{"formula": "orthorhombic FeNi₇", "sg": "Cmmm", "xc": "GGA-PBEsol", "unit cell volume [Å³]": 167.6, "number of atoms in the cell": 16}
{"formula": "cinnabar CdTe", "sg": "P3121", "xc": "SevenNet-0+D3(BJ) (machine-learned potential)", "unit cell volume (Z = 3) [Å³]": 184.1}
{"formula": "YScIr", "sg": "P-62m", "xc": "GGA-PBEsol", "unit cell volume (9 atoms) [Å³]": 189.9}
{"formula": "rhombohedral S₄Sb₃", "sg": "R-3m", "xc": "optB88-vdW", "unit cell volume (hexagonal axes, 21 atoms) [Å³]": 525.1}
{"formula": "monoclinic La₆P₂S₃Si", "sg": "C2/m", "xc": "r2SCAN+rVV10", "unit cell volume (Z = 2) [Å³]": 648.0}
{"formula": "rhombohedral BCa₂IN₂", "sg": "R-3m", "xc": "DFT-LDA", "unit cell volume (hexagonal axes, Z = 3) [Å³]": 339.8}
{"formula": "monoclinic SeTeV", "sg": "P2/m", "xc": "r2SCAN+D3(BJ)", "unit cell volume (6 atoms) [Å³]": 138.9}
{"formula": "rhombohedral GeSi₇", "sg": "R3", "xc": "GFN1-xTB (tight binding)", "unit cell volume (hexagonal axes) [Å³]": 491.7, "number of formula units Z": 3, "volume per atom [Å³]": 20.49}
{"formula": "Mg2Zn2STe3", "sg": "Pmm2", "xc": "GGA-PBEsol", "unit cell volume [Å³]": 222.8, "number of formula units Z": 1}
{"formula": "tetragonal La₂SbTe", "sg": "P4/mmm", "xc": "GGA-PBEsol", "unit cell volume [Å³]": 132.3, "number of formula units Z": 1}
{"formula": "trigonal BiCuFN", "sg": "P3m1", "xc": "r²SCAN", "unit cell volume (Z = 1) [Å³]": 67.64, "volume per atom [Å³]": 16.91}
{"formula": "rhombohedral As₂BiGeIn₃Sn", "sg": "R3m", "xc": "r²SCAN", "unit cell volume (hexagonal axes) [Å³]": 742.6, "number of atoms in the cell": 24}
{"formula": "CoNiF4", "sg": "Cmmm", "xc": "GGA-PBE", "unit cell volume (12 atoms) [Å³]": 141.1}
{"formula": "trigonal Ac₂ClNO", "sg": "P3m1", "xc": "SevenNet-l3i5 (machine-learned potential)", "unit cell volume (Z = 1) [Å³]": 118.6, "volume per atom [Å³]": 23.72}
{"formula": "monoclinic Au₄In", "sg": "C2/m", "xc": "r²SCAN", "unit cell volume (10 atoms) [Å³]": 182.0, "volume per atom [Å³]": 18.20}
{"formula": "α-BaCu₂Se₂", "xc": "HSE06+D3", "unit cell volume (Z = 4) [Å³]": 412.0}
{"formula": "cubic Co₄O₈Zn", "sg": "F-43m", "xc": "r²SCAN", "unit cell volume [Å³]": 509.6, "number of atoms in the cell": 52, "volume per atom [Å³]": 9.800}
{"formula": "B1 chromium(III) nitride", "xc": "GGA-PBEsol", "unit cell volume [Å³]": 66.30, "number of atoms in the cell": 8}
{"formula": "HfCoRhPt", "sg": "Pmmm", "xc": "r²SCAN", "unit cell volume (Z = 1) [Å³]": 59.68}
{"formula": "IrV3O6", "sg": "R3m", "xc": "PET-OMAD-S (machine-learned potential)", "unit cell volume (hexagonal axes, Z = 3) [Å³]": 593.6, "volume per atom [Å³]": 19.79}
{"formula": "Cs2BaSrF6", "sg": "Fm-3m", "xc": "GGA-PBEsol", "unit cell volume [Å³]": 928.4, "number of atoms in the cell": 40, "volume per atom [Å³]": 23.21}
{"formula": "orthorhombic Bi₃NiSr₃", "sg": "Cmce", "xc": "GGA-PBE", "unit cell volume [Å³]": 1958, "number of atoms in the cell": 56}
{"formula": "tetragonal AgTi₂", "sg": "I4/mmm", "xc": "EAM (force field)", "unit cell volume (6 atoms) [Å³]": 107.4}
{"formula": "Nb2Cu", "sg": "Fmmm", "xc": "r²SCAN", "unit cell volume [Å³]": 190.9, "number of formula units Z": 4}